## Ag1 Ba1 In4 Pd2 in No. 166
DFT (r2SCAN) results
energy above the convex hull: 79 meV per atom
cohesive energy E_c: 3.30 eV atom⁻¹
N(E_F): 0.41 per eV per atom
bare Sommerfeld coefficient: 7.84 mJ/(mol K²)
crystallographic density D_x: 7.89 g/cm^3

## BaSr2RuO6 in P21/c
DFT (r2SCAN) results
energy above the convex hull: 97 meV per atom
cohesive energy E_c: 5.15 eV atom⁻¹
N(E_F): 0.37 per eV per atom
bare Sommerfeld coefficient: 8.8 mJ/(mol K²)
crystallographic density D_x: 5.47 g/cm^3

## Ba8Rh2N in C2/m
r2SCAN+rVV10 results
energy above the convex hull: 57 meV per atom
cohesive energy E_c: 3.37 eV atom⁻¹
N(E_F): 0.62 per eV per atom
bare Sommerfeld coefficient: 15.9 mJ/(mol K²)
crystallographic density D_x: 4.81 g/cm^3

## C1 Ga1 Sb1 Sc4 in No. 63
DFT (r2SCAN) results
energy above the convex hull: 24 meV per atom
cohesive energy E_c: 5.02 eV atom⁻¹
N(E_F): 0.09 per eV per atom
bare Sommerfeld coefficient: 1.54 mJ/(mol K²)
crystallographic density D_x: 4.50 g/cm^3
ΔH_f (incl. SOC): -0.857 eV atom⁻¹

## Ba1 Ga6 Ni1 in No. 123
DFT (r2SCAN) results
energy above the convex hull: 44 meV per atom
cohesive energy E_c: 3.38 eV atom⁻¹
N(E_F): 0.26 per eV per atom
bare Sommerfeld coefficient: 4.88 mJ/(mol K²)
crystallographic density D_x: 6.66 g/cm^3

## Co2 Mg1 Y2 in No. 71
DFT (r2SCAN) results
energy above the convex hull: 66 meV per atom
cohesive energy E_c: 3.94 eV atom⁻¹
N(E_F): 0.55 per eV per atom
bare Sommerfeld coefficient: 6.50 mJ/(mol K²)
crystallographic density D_x: 5.26 g/cm^3

## Cu3 Te3 Tl1 in No. 148
r2SCAN+rVV10 results
energy above the convex hull: 41 meV per atom
cohesive energy E_c: 3.29 eV atom⁻¹
N(E_F): 0.63 per eV per atom
bare Sommerfeld coefficient: 10.43 mJ/(mol K²)
crystallographic density D_x: 7.21 g/cm^3
ΔH_f (incl. SOC): -0.094 eV atom⁻¹

## TaTi3CN in Imm2
PBEsol+DMFT results
electronic heat capacity coefficient: 7.272 mJ/(mol K²)

## O1 Pb1 Ti3 in No. 221, with the lattice vectors of Ti3SnO
PBEsol+DMFT results
electronic heat capacity coefficient: 39.390 mJ/(mol K²)

## Fe1 Ge4 La2 in No. 38
PBEsol+DMFT results
electronic heat capacity coefficient: 31.703 mJ/(mol K²)

## Mn1 Nb1 Ru1 Ti1 in No. 99
DFT (r2SCAN) results
energy above the convex hull: 70 meV per atom
cohesive energy E_c: 5.52 eV atom⁻¹
N(E_F): 0.25 per eV per atom
bare Sommerfeld coefficient: 2.36 mJ/(mol K²)
crystallographic density D_x: 8.58 g/cm^3

## Fe1 Ge4 Y2 in No. 38
DFT (r2SCAN) results
energy above the convex hull: 29 meV per atom
cohesive energy E_c: 4.64 eV atom⁻¹
N(E_F): 0.39 per eV per atom
bare Sommerfeld coefficient: 6.44 mJ/(mol K²)
crystallographic density D_x: 6.32 g/cm^3

## Y3RhPt2In2Ge in Amm2
DFT (r2SCAN) results
energy above the convex hull: 24 meV per atom
cohesive energy E_c: 5.28 eV atom⁻¹
N(E_F): 0.57 per eV per atom
bare Sommerfeld coefficient: 12.15 mJ/(mol K²)
crystallographic density D_x: 9.45 g/cm^3
ΔH_f (incl. SOC): -1.068 eV atom⁻¹

## Au1 La2 Pt2 in No. 127
DFT (r2SCAN) results
energy above the convex hull: 3 meV per atom
cohesive energy E_c: 5.66 eV atom⁻¹
N(E_F): 0.68 per eV per atom
bare Sommerfeld coefficient: 8.00 mJ/(mol K²)
crystallographic density D_x: 11.99 g/cm^3
ΔH_f (incl. SOC): -1.089 eV atom⁻¹

## CrB-type MnB, +1% (001) biaxial strain
PBEsol+DMFT results
electronic heat capacity coefficient: 20.06 mJ/(mol K²)
experiment: unstrained MnB (Pnma): Sommerfeld coefficient 5.48 mJ/(mol K²)

## B2 Mg2 Ni1 Rh5 in No. 127
DFT (r2SCAN) results
energy above the convex hull: 0.0 meV per atom
cohesive energy E_c: 5.26 eV atom⁻¹
N(E_F): 0.37 per eV per atom
bare Sommerfeld coefficient: 8.8 mJ/(mol K²)
crystallographic density D_x: 8.58 g/cm^3

## B1 S1 Zr2 in No. 166
DFT (r2SCAN) results
energy above the convex hull: 23 meV per atom
cohesive energy E_c: 6.49 eV atom⁻¹
N(E_F): 0.31 per eV per atom
bare Sommerfeld coefficient: 2.92 mJ/(mol K²)
crystallographic density D_x: 5.68 g/cm^3

## B4 Ba1 Co4 in No. 86
DFT (r2SCAN) results
energy above the convex hull: 159 meV per atom
cohesive energy E_c: 5.18 eV atom⁻¹
N(E_F): 0.35 per eV per atom
bare Sommerfeld coefficient: 7.38 mJ/(mol K²)
crystallographic density D_x: 6.95 g/cm^3

## Al1 La2 Si2 in No. 55
DFT (r2SCAN) results
energy above the convex hull: 98 meV per atom
cohesive energy E_c: 4.83 eV atom⁻¹
N(E_F): 0.39 per eV per atom
bare Sommerfeld coefficient: 4.60 mJ/(mol K²)
crystallographic density D_x: 4.96 g/cm^3

## Co2 La6 Ru1 in No. 12
DFT (r2SCAN) results
energy above the convex hull: 119 meV per atom
cohesive energy E_c: 4.42 eV atom⁻¹
N(E_F): 0.73 per eV per atom
bare Sommerfeld coefficient: 15.39 mJ/(mol K²)
crystallographic density D_x: 6.67 g/cm^3

## Cr2 Rh1 Ru1 in No. 59
DFT (r2SCAN) results
energy above the convex hull: 55 meV per atom
cohesive energy E_c: 4.70 eV atom⁻¹
N(E_F): 0.69 per eV per atom
bare Sommerfeld coefficient: 6.52 mJ/(mol K²)
crystallographic density D_x: 9.58 g/cm^3

## ordered Hg0.5Cd0.5S in No. 122
r2SCAN+rVV10 results
constant-volume heat capacity at 50 K: 20.0 J/(mol K)
constant-volume heat capacity at 100 K: 31.6 J/(mol K)
constant-volume heat capacity at 200 K: 43.0 J/(mol K)
constant-volume heat capacity at 298 K: 46.6 J/(mol K)
constant-volume heat capacity at 600 K: 49.0 J/(mol K)
constant-volume heat capacity at 1000 K: 49.6 J/(mol K)

## Al6 As1 N5 in No. 157
DFT (PBEsol) results
⟨ε_∞⟩: 5.884
directionally averaged linear coefficient of thermal expansion (CTE) at 300 K: 3.831 10⁻⁶/K
mode-averaged Grüneisen parameter at T = 300 K: 0.811
isobaric heat capacity at 300 K: 204.8 J/(mol K)
entropy at 298.15 K: 163.9 J/(mol K)
direction-averaged n(0): 2.426

## In1 Ir2 Nb2 in No. 127
DFT (r2SCAN) results
energy above the convex hull: 11 meV per atom
cohesive energy E_c: 6.38 eV atom⁻¹
N(E_F): 0.51 per eV per atom
bare Sommerfeld coefficient: 5.95 mJ/(mol K²)
crystallographic density D_x: 13.02 g/cm^3
ΔH_f (incl. SOC): -0.475 eV atom⁻¹